Computed values

Compound; Symmetry; Theory; Result
In2SnBi2; C2/m; r2SCAN+rVV10, with independent particles; "optical constant k of the film at 193 nm 1.93; index of refraction of the film at 193 nm 0.33"
BaLa2O4; Cmce, No. 64; r2SCAN with the gap of HSE06, with independent particles; "optical constant k of the film at 193 nm 0.71; index of refraction of the film at 193 nm 2.52"
3R-Pr2Ni7; -; r2SCAN, with independent particles; "optical constant k of the film at 193 nm 1.98; index of refraction of the film at 193 nm 1.09; thickness for OD 3 at 193 nm 57 nm"
LuBiCl6; Amm2, No. 38; r2SCAN with the gap of HSE06, with independent particles; "optical constant k of the film at 193 nm 1.47; index of refraction of the film at 193 nm 1.91"
V2Si2O7; P-1, No. 2; r2SCAN+rVV10 with the gap of HSE06, with independent particles; "optical constant k of the film at 193 nm 0.22; index of refraction of the film at 193 nm 2.02"